formula & space group & system & method & calculated band gap E$_{g}$ [eV] \\
\hline
orthorhombic IrMo$_{2}$Pd$_{5}$ & Amm2 & applied [100]–[001] shear of +3.38% & DFT (LDA) & 0.00 \\
monoclinic Ca$_{2}$MgN$_{2}$ & P2$_{1}$/c & - & hybrid DFT (HSE06) & 2.42 \\
rhombohedral InMg$_{2}$O$_{6}$Sb & R3 & - & sX-LDA & 3.86 \\
rhombohedral CoPd$_{2}$PtTe$_{6}$ & R$\bar{3}$ & - & HISS & 0.00 \\
Ca9As2S6 & P-31m & - & hybrid DFT (HSE06) & 1.07 \\
rhombohedral NiO$_{8}$S$_{2}$ & R3 & - & hybrid DFT (HSE06) & 1.40 \\
LiF2 & P-1 & - & r2SCAN50 & 8.48 \\
CaAu2Sn7 & I4/mmm & +0.75% uniaxial strain along [001] & DFT (PBEsol) & 0.00 \\
rhombohedral BeCd$_{3}$S$_{2}$Se$_{2}$ & R3m & - & PBE0 & 2.49 \\
tetragonal Cu$_{4}$S$_{4}$Ti & I$\bar{4}$2m & - & hybrid DFT (HSE06) & 2.47 \\
triclinic C$_{12}$H$_{12}$CdN$_{12}$ & P$\bar{1}$ & - & hybrid DFT (HSE06) & 5.71 \\
trigonal ordered Mg$_{0.2}$Zn$_{0.8}$Te & P3m1 & - & GW (G0W0 from HSE06) & 2.77 \\
TlFe2PdBr8 & Cm & - & hybrid DFT (HSE06) & 1.46 \\
orthorhombic BGaMgO$_{4}$ & Cmcm & - & hybrid DFT (HSE06) & 4.91 \\
triclinic Co$_{2}$Li$_{6}$O$_{7}$ & P$\bar{1}$ & - & hybrid DFT (HSE06) & 2.37 \\
trigonal PtS$_{6}$SnTi & P3m1 & - & r2SCAN+D3(BJ) & 0.46 \\